Computed values

Q: What does r²SCAN+rVV10 give for C₁₂H₈Br₂CuN₂O₅ in P1̄?
A: The calculated band gap is 1.58 eV.

Task: estimate the GGA-PBEsol result for RbBaSrO₆Br in R3m (remark: doubtful: two programs disagree under PBEsol).
Answer: calculated band gap 1.13 eV